Simulation summary

| Compound | Space group | Theory | Remark | Result | lab value |
|---|---|---|---|---|---|
| praseodymium oxyiodide | P4/nmm | r2SCAN+D4 | 4f levels left out | energy cost of exfoliation per unit area (ΔE_exf) 11.7 meV/Å²; isolated-layer ionization energy IE (work function if metallic) 6.86 eV; computed monolayer Eg,dir − Eg 0.36 eV; computed bulk-to-monolayer band-gap widening 0.16 eV; vacuum level difference across the freestanding monolayer 0.00 eV | - |
| FeRuF6 | R-3 | r2SCAN+U | - | volumetric mass density 4.53 g/cc; decomposition energy ΔEd (compound minus competing phases) 22 meV atom⁻¹ | - |
| Li2Ca5Hf10N16 | R-3m | r2SCAN+rVV10 | - | volumetric mass density 9.29 g/cc; decomposition energy ΔEd (compound minus competing phases) -1 meV atom⁻¹; cohesive energy per atom 6.64 eV per atom; Fermi-level density of states 0.13 per eV per atom | - |
| YScB4 | Pmmm | GGA-PBEsol | - | volume per atom 10.9 Å^3/atom | - |
| Ga3Al2Sb5 | Imm2 | rSCAN | - | directionally averaged hole effective mass (harmonic mean) 0.120 m_0 | - |
| Li3Cu2Ga5Se10 | C222 | r2SCAN+rVV10 | - | formation enthalpy -0.84 eV per atom | - |
| PbLuCuS3 | Cmcm | rev-vdW-DF2 | - | volumetric mass density 7.22 g/cc; decomposition energy ΔEd (compound minus competing phases) -16 meV atom⁻¹ | PbLuCuS3 (phase not stated): density = 7.124 g/cm³ (orthorhombic, calculated from X-ray cell) |
| NbCoPd2 | I4/mmm | r²SCAN | - | volumetric mass density 10.40 g/cc; decomposition energy ΔEd (compound minus competing phases) 95 meV atom⁻¹; cohesive energy per atom 5.07 eV per atom; Fermi-level density of states 0.45 per eV per atom | - |